First-principles data

crystal; symmetry; system; functional; remark; formation energy E_f [eV]
TiCr₂Mn; F-43m; neutral Mn antisite on the Cr site (Mn(Cr)) (next to 4 Cr and 4 Mn), 32-atom cell, from the pure elements; r2SCAN; -; 0.10
InGa4AsSb4; Cm; neutral Cu interstitial, 30-atom cell, from the pure elements; r²SCAN+D4; doubtful: it includes the strain energy of another functional's geometry; 1.52
CsUTiTe₅; Pmma; neutral interstitial H atom (Hᵢ), 32-atom cell, from the pure elements; r2SCAN; doubtful: it includes the strain energy of another functional's geometry; 0.50
Ga₃AsTe₂Se; Cm; neutral Se vacancy (V(Se)), Se-rich; r²SCAN+rVV10; -; 1.77
Pt₃Ge₂; Cmcm; neutral Ge vacancy (V(Ge)), site 4a at 0 0 0, Ge-rich; r2SCAN; -; 1.33
As2Se3; C2/m; neutral As vacancy, site 4i at 0.12 0 0.43, As-rich; r²SCAN+rVV10; -; 1.56
CuInAl₄O₈; F-43m; neutral Al antisite on the In site (Al(In)), 56-atom cell, from the pure elements; MACE-MPA-0 (machine-learned potential); -; -3.64
FrAsH; C2/m; neutral Fr vacancy (V(Fr)), 36-atom cell, from the pure elements; MS1; doubtful: it includes the strain energy of another functional's geometry; 1.46
YCoBN; P4/nmm; neutral Y vacancy (V(Y)), 32-atom cell, from the pure elements; HSE06; doubtful: it includes the strain energy of another functional's geometry; 6.13
C₂H₆ClCuN₇; P2₁/c; neutral C vacancy (V(C)), site 4e at 0.43 0.18 0.5, C-rich; r²SCAN+rVV10; -; -0.27
CdAs₂ (cadmium diarsenide); P4₁2₁2; neutral As vacancy (V(As)) (site 1 of 2), 24-atom cell, As-rich; r2SCAN; -; 1.72
InMnGaF₆; P312; neutral interstitial H atom (Hᵢ), 27-atom cell, from the pure elements; OFR2; doubtful: it includes the strain energy of another functional's geometry; 1.67
MgLaSn; P6₃/mmc; neutral Mg antisite on the Sn site (Mg(Sn)), 36-atom cell, from the pure elements; PBEsol; -; 1.76
Hf₅Ta₃W₄C₁₂; C2/m; neutral C vacancy (V(C)), C-rich; r2SCAN; -; 0.89
ordered InP₀.₆₂₅Sb₀.₃₇₅; Cm; neutral In vacancy (V(In)) (site 2 of 8), 32-atom cell, from the pure elements; PET-MAD-S 1.6+D3(BJ) (machine-learned potential); -; 2.17
MgLaCuGa; F-43m; neutral Ga vacancy (V(Ga)), 32-atom cell, from the pure elements; PET-OMAD-S (machine-learned potential); -; 0.90
PtNi₄; I4/m; neutral Pt vacancy (V(Pt)), 30-atom cell, Ni-rich; PBEsol; -; 1.93
Mg₆Y₂Zr; P6/mmm; neutral Zr antisite on the Y site (Zr(Y)), 27-atom cell, from the pure elements; MS-B86bl; doubtful: it includes the strain energy of another functional's geometry; 0.41
ordered Mg₀.₂Cd₀.₆Zn₀.₂Te; Cm; neutral Zn antisite on the Te site (Zn(Te)) (next to 3 Cd and 1 Zn), 30-atom cell, from the pure elements; LDA; doubtful; 3.19
Sn₃Ge₄C; P3m1; neutral Sn vacancy (V(Sn)) (site 1 of 3), 32-atom cell, from the pure elements; HSE06; doubtful: it includes the strain energy of another functional's geometry; 1.50
Mg2Sn2GeO8; C2/m; neutral O vacancy (next to 1 Ge), 26-atom cell, from the pure elements; r2SCAN; -; 4.86
Zr3Ti3NiSb2; P31m; neutral Sb-on-Ti antisite, 27-atom cell, from the pure elements; PET-OMat-S (machine-learned potential); -; 0.33
TiMo₂Si₂C₅; R3m; neutral Mo vacancy (V(Mo)) (site 2 of 2), 40-atom cell, from the pure elements; r²SCAN+SOC; -; 2.89
Mg₃Ga₁₃; Amm2; neutral Mg vacancy (V(Mg)) (next to 10 Ga and 2 Mg), 32-atom cell, Mg-rich; MACE-MPA-0 (machine-learned potential); -; 0.58